{"compound": "Fe1 I6 Mn2", "space_group": "C2/m", "method": "r2SCAN+U+rVV10 shifted to the HSE06 gap", "refractive index at 589 nm at 10° to the c axis": 2.24, "index of refraction along b at a wavelength of 589 nm": 2.30, "n (λ = 589 nm, E nearly ⊥ bc)": 2.35}
{"compound": "Br8 S9 Ta4", "space_group": "I4mm", "method": "r2SCAN+rVV10 shifted to the HSE06 gap", "real part of the refractive index at 589 nm with the electric field perpendicular to c": 1.90, "n (E ∥ c, λ = 589 nm)": 2.56}
{"compound": "Rb3CmF8", "space_group": "I4/mmm", "method": "r2SCAN shifted to the HSE06 gap", "real part of the refractive index at 589 nm with the electric field perpendicular to c": 1.51, "n (E ∥ c, λ = 589 nm)": 1.27}
{"compound": "K2NiF4-type Ca₂SiO₄", "method": "r2SCAN shifted to the HSE06 gap", "real part of the refractive index at 589 nm with the electric field perpendicular to c": 1.83, "n (E ∥ c, λ = 589 nm)": 1.84, "measured": "Ca2SiO4 (phase not stated): refractive index = 1.724 (at 589 nm, in the basal plane, uniaxial positive form), refractive index = 1.738 (at 589 nm, along c, uniaxial positive form)"}
{"compound": "Rb6CaBr8", "space_group": "R-3", "method": "r2SCAN+rVV10 shifted to the HSE06 gap", "real part of the refractive index at 589 nm with the electric field perpendicular to c": 1.67, "n (E ∥ c, λ = 589 nm)": 1.68}
{"compound": "Ba1 Cl6 Hf1", "space_group": "C2/c", "method": "r2SCAN+rVV10 shifted to the HSE06 gap", "refractive index at 589 nm at 43° to the c axis": 1.84, "index of refraction along b at a wavelength of 589 nm": 1.84, "index of refraction at 45° to the a-axis for a wavelength of 589 nm": 1.87}
{"compound": "C32H30Cl4N4O4", "space_group": "P-1", "method": "r2SCAN+rVV10 shifted to the HSE06 gap", "index of refraction at 589 nm along a principal axis tilted 34° from b": 1.65, "index of refraction at 32° to the a-axis for a wavelength of 589 nm": 1.79, "refractive index at 589 nm at 7° to the c axis": 1.83}
{"compound": "Pt1 S8 Ti3", "space_group": "R3̄m", "method": "r2SCAN+rVV10 shifted to the HSE06 gap", "real part of the refractive index at 589 nm with the electric field perpendicular to c": 2.60, "n (E ∥ c, λ = 589 nm)": 2.99}
{"compound": "Cu2 Np1 Ra2 S5", "space_group": "C2/m", "method": "r2SCAN shifted to the HSE06 gap", "n (λ = 589 nm, E nearly ⊥ bc)": 2.61, "refractive index at 589 nm at 10° to the c axis": 3.13, "index of refraction along b at a wavelength of 589 nm": 3.20}
{"compound": "RbPuF5", "space_group": "C2/c", "method": "r2SCAN shifted to the HSE06 gap", "refractive index at 589 nm at 9° to the c axis": 1.38, "index of refraction along b at a wavelength of 589 nm": 1.41, "n (λ = 589 nm, E nearly ⊥ bc)": 1.43}
{"compound": "InTaO4", "space_group": "C2/m", "method": "r2SCAN shifted to the HSE06 gap", "index of refraction at 14° to the a-axis for a wavelength of 589 nm": 1.93, "index of refraction along b at a wavelength of 589 nm": 1.98, "refractive index at 589 nm at 31° to the c axis": 1.99}
{"compound": "Cl1 F1 Sn1", "space_group": "Pnma", "method": "r2SCAN+rVV10 shifted to the HSE06 gap", "refractive index along the a axis at 589 nm": 2.05, "index of refraction along b at a wavelength of 589 nm": 2.01, "n (E ∥ c, λ = 589 nm)": 2.13}
{"compound": "As1 C1 Co1 Na3 O7", "space_group": "P2₁", "method": "r2SCAN+U shifted to the HSE06 gap", "index of refraction along b at a wavelength of 589 nm": 1.63, "index of refraction at 4° to the a-axis for a wavelength of 589 nm": 1.67, "refractive index at 589 nm nearly normal to the ab plane": 1.71}
{"compound": "Ba1 O4 Pu1 Rb1", "space_group": "I4mm", "method": "r2SCAN shifted to the HSE06 gap", "real part of the refractive index at 589 nm with the electric field perpendicular to c": 1.97, "n (E ∥ c, λ = 589 nm)": 2.05}
{"compound": "P3 Sc1 Sr3", "space_group": "P2₁/c", "method": "r2SCAN+rVV10 shifted to the HSE06 gap", "refractive index at 589 nm at 28° to the c axis": 2.89, "index of refraction along b at a wavelength of 589 nm": 3.03, "index of refraction at 35° to the a-axis for a wavelength of 589 nm": 3.05}
{"compound": "(C₄H₆O₆)(C₄H₄N₂)", "space_group": "P1", "method": "r2SCAN+rVV10 shifted to the HSE06 gap", "index of refraction at 47° to the a-axis for a wavelength of 589 nm": 1.49, "refractive index at 589 nm at 41° to the c axis": 1.73, "index of refraction at 589 nm along a principal axis tilted 37° from b": 1.79}